{"compound": "Ta2Co", "space_group": "I4/mcm", "system": "uniaxial strain ε = -0.8% along [001]", "method": "PBEsol+DMFT", "electronic heat capacity coefficient γ [mJ/(mol K²)]": 5.751}
{"compound": "Sr2Au3Ga4Bi", "space_group": "P-4m2", "method": "r2SCAN meta-GGA", "energy above hull [meV/atom]": 47, "cohesive energy [eV/atom]": 3.31, "states at Fermi level [per eV per atom]": 0.32, "unenhanced Sommerfeld coefficient [mJ/(mol K²)]": 7.6, "density [g/cm³]": 9.12, "formation energy with spin-orbit coupling [eV/atom]": -0.559}